First-principles data

Compound, Symmetry, Case, Theory, Result
V8InC4, C2/m, -, DFT (r2SCAN), ρph(300 K) along the most conductive axis 62.71 micro-ohm cm
CZnZr3, #63, -, DFT (r2SCAN), ρph(300 K) along the most conductive axis 35.32 micro-ohm cm
ClCsRb, #160, spin-orbit: if heavy, DFT (r2SCAN), "ρph(300 K) along the most conductive axis 8.67 micro-ohm cm; ρ_max/ρ_min over crystal directions 112.34; electrical resistivity due to phonon scattering at 77 K in the Ziman approximation, using r2SCAN with any correction for spin-orbit interaction 2.97 micro-ohm cm; temperature coefficient of the phonon-limited resistivity at 300 K (r2SCAN, with any spin-orbit correction) 0.339 % per K; r2SCAN Drude scattering time τ of electrons at 300 K, including any SOC correction 83.8 fs; plasma frequency (r2SCAN, with any SOC correction) 2.12 eV"